Sn$_3$S$_2$I$_2$ [C2/m, monoclinic] by rVV10 -> unit cell volume (Z = 2) 471.9 Å³
body-centered cubic Ni by SevenNet-l3i5 (machine-learned potential) -> cell volume (2 atoms) 21.73 Å³
Zn$_5$Se$_3$Te$_2$ [Imm2, orthorhombic] by PBE+D3(BJ) -> unit-cell volume (20 atoms) 501.1 Å³
Ga$_3$InAl$_2$N$_3$P$_3$ [P31m, trigonal] by GGA-PBEsol -> cell volume 189.8 Å³, number of atoms in the cell 12
TaHf$_3$N$_2$ [P$\bar{3}$m1, trigonal] by r2SCAN meta-GGA -> volume of the conventional unit cell 178.2 Å³, number of formula units Z 2
Mo$_4$LuNa$_5$O$_{16}$ [I4$_1$/a, tetragonal] by r2SCAN meta-GGA -> volume of the unit cell (104 atoms) 1445 Å³
Cu$_2$Al [I4/mmm, tetragonal] by PET-OMAD-S (machine-learned potential) -> unit cell volume (6 atoms) 73.38 Å³
GeSb$_2$SeTe$_3$ [Pm, monoclinic] by rev-vdW-DF2 -> volume of the unit cell 419.0 Å³, number of formula units Z 2
ScTiO3 [R-3c] by r2SCAN meta-GGA -> unit cell volume (hexagonal axes, 30 atoms) 323.4 Å³
Zr$_2$CN [R$\bar{3}$m, rhombohedral] by PET-OMAD-S (machine-learned potential) -> cell volume V (hexagonal axes, 24 atoms) 294.4 Å³, volume per atom 12.27 Å³
Sn$_2$Th [Cmcm, orthorhombic] by r2SCAN meta-GGA -> unit-cell volume 343.2 Å³, number of atoms in the cell 12
Sn$_2$ZnY [P4/nmm, tetragonal] by HISS -> unit cell volume 184.9 Å³, number of formula units Z 2
Ga$_2$Pd$_5$Ca$_3$ [P4/mbm, tetragonal] by r2SCAN meta-GGA -> unit cell volume 384.8 Å³, number of atoms in the cell 20, volume per atom 19.24 Å³
TmMg5Tl3 [Amm2] by r2SCAN meta-GGA -> conventional cell volume (18 atoms) 425.5 Å³
TiZn$_2$F$_8$ [C2/m, monoclinic] by r2SCAN meta-GGA -> unit cell volume 258.9 Å³, number of atoms in the cell 22, volume per atom 11.77 Å³
Co$_4$Mg$_3$Ge$_4$ [Immm, orthorhombic] by r2SCAN meta-GGA -> unit cell volume 331.3 Å³, number of formula units Z 2
Rb$_2$Sb$_2$OSe$_3$ [P1, triclinic] by GGA-PBEsol -> unit-cell volume (8 atoms) 262.4 Å³, volume per atom 32.80 Å³
Ag$_4$ICl$_3$ [Pm$\bar{3}$m, cubic] by GGA-PBEsol -> conventional cell volume 176.4 Å³, number of atoms in the cell 8
L12 Pd$_3$Ni by r2SCAN meta-GGA -> cell volume 56.00 Å³, number of atoms in the cell 4
HfZrGe$_2$Sb$_2$ [P4mm, tetragonal] by rSCAN -> unit cell volume 125.1 Å³, number of atoms in the cell 6
AlLiAsCl$_7$ [P6$_3$mc, hexagonal] by r2SCAN+D4 -> conventional cell volume (20 atoms) 635.4 Å³, volume per atom 31.77 Å³
Ga$_2$O$_3$ [R3m, rhombohedral] by SCAN -> cell volume V (hexagonal axes) 153.3 Å³, number of formula units Z 3, volume per atom 10.22 Å³
antiperovskite Na$_3$OCl by r2SCAN meta-GGA -> unit cell volume 89.10 Å³, number of formula units Z 1
Cu$_2$K$_2$Cl$_7$ [P$\bar{1}$, triclinic] by r2SCAN+rVV10 -> unit cell volume 261.8 Å³, number of formula units Z 1
Hf4ZrBN4 [I4/m] by r2SCAN meta-GGA -> cell volume V 241.4 Å³, number of atoms in the cell 20
ZnCdSeTe [I$\bar{4}$m2, tetragonal] by Stillinger-Weber (force field) -> conventional cell volume 896.8 Å³, number of formula units Z 8, volume per atom 28.02 Å³
FeMn$_7$B$_8$ [Cm, monoclinic] by PET-OMat-S (machine-learned potential) -> unit cell volume (Z = 2) 266.6 Å³
Cu2AlGaSe2Te2 [C2] by r2SCAN+D4 -> unit cell volume (16 atoms) 386.7 Å³
Se [Pm$\bar{3}$m, cubic] by r2SCAN+D3(BJ)-ATM -> volume of the conventional unit cell (1 atom) 22.03 Å³, volume per atom 22.03 Å³
W3GeSi5 [Fmm2] by PET-MAD-S 1.6 (machine-learned potential) -> unit cell volume 490.2 Å³, number of atoms in the cell 36
Pb$_5$Mg [P$\bar{6}$2m, hexagonal] by PBEsol+SOC -> unit cell volume (Z = 1) 172.4 Å³, volume per atom 28.73 Å³
Zn$_4$Li$_5$ [P$\bar{3}$m1, trigonal] by MACE-MPA-0 (machine-learned potential) -> unit-cell volume (Z = 1) 134.8 Å³, volume per atom 14.98 Å³